1. C12H8AgF3N2O4S (P-1): r2SCAN+rVV10 formation energy -0.43 eV per atom
2. In3Ga2P2Sb3 (R3m): HSE06 formation energy -0.20 eV per atom
3. CaGe2O5 (P-1): r2SCAN formation energy -2.22 eV per atom
4. CdGa2SnAs4 (I-42m): r2SCAN formation energy -0.30 eV per atom
5. Au2Pd2In (C2/m): PBEsol formation energy -0.30 eV per atom
6. BiCd2Cl7 (P2_1): HSE06+D3 formation energy -1.17 eV per atom
7. ZnSnBi2 (Fm-3m): PBEsol formation energy 0.16 eV per atom
8. calcium gadolinium aluminum oxide (I4mm): r2SCAN formation energy -3.47 eV per atom
9. Pd4SnTe (Cmcm): r2SCAN formation energy -0.36 eV per atom
10. BaCuPdF6 (C2): r2SCAN+U formation energy -2.47 eV per atom
11. GeSbP (Pm): r2SCAN+rVV10 formation energy 0.07 eV per atom
12. Co2CuSn (Amm2): PET-OMat-S (machine-learned potential) formation energy 0.09 eV per atom
13. CuPtF6 (P-31c): PBEsol formation energy -1.39 eV per atom
14. Mg3Cd2S2Te3 (Cm): r2SCAN formation energy -0.99 eV per atom
15. RbGeIBr2 (P2_1/m): r2SCAN+rVV10 formation energy -1.08 eV per atom
16. Ta4W3Mo4 (C2/m): r2SCAN formation energy -0.10 eV per atom
17. Ba3Si5 (Cmcm): r2SCAN formation energy -0.48 eV per atom
18. La2RhPt6B (R-3m): r2SCAN formation energy -0.83 eV per atom
19. TiRuCoP2 (I-4m2): r2SCAN formation energy -0.70 eV per atom
20. PbCuF5 (C2/c): r2SCAN formation energy -2.05 eV per atom
21. MgAgBr3 (R-3): PBEsol+D3(BJ) (remark: doubtful: it includes the strain energy of another functional's geometry) formation energy -1.19 eV per atom
22. HfTa2NbC4 (P4/mmm): SevenNet-l3i5 (machine-learned potential) formation energy -0.71 eV per atom
23. Ti2NbV2B6 (Cmmm): r2SCAN formation energy -0.90 eV per atom
24. LaCu2BiO2Te2 (P4mm): HSE06 formation energy -1.32 eV per atom
25. Na5PaTe5 (C2/m): r2SCAN+rVV10 formation energy -1.07 eV per atom
26. MgSb2Se4 (Cmc2_1): r2SCAN+rVV10 formation energy -0.63 eV per atom
27. TlKIn2O2 (Cm): WC (remark: doubtful: it includes the strain energy of another functional's geometry) formation energy -0.90 eV per atom
28. Pt3Ge0.75Ga0.25 (I4/mcm), random mixed crystal: r2SCAN (remark: The cell didn't keep the structure that is given, since the atoms of one kind of site moved 0.19 Å together, so its values are those of a distorted form) formation energy -0.36 eV per atom
29. In2H2SeS (P1), 1 + 1 superlattice: LDA (remark: doubtful: it includes the strain energy of another functional's geometry) formation energy -0.35 eV per atom
30. ZrNi2Ge2 (I4/mmm): r2SCAN formation energy -0.58 eV per atom
31. BaAu2Al (Pnma): r2SCAN formation energy -0.73 eV per atom
32. Sr2VS4 (Pnma): r2SCAN formation energy -1.78 eV per atom